Computed values

| Compound | Symmetry | System | Functional | Remark | Defect's deepest level by DD-RSH-CAM, from the nearer band edge [eV] |
|---|---|---|---|---|---|
| Cd<sub>3</sub>TeS<sub>2</sub> | Fdd2, No. 43 | zinc in an interstitial position (Zn<sub>i</sub>) | a hydrogen-like model (on r2SCAN+rVV10's band mass) | a hydrogen-like estimate | 0.08 |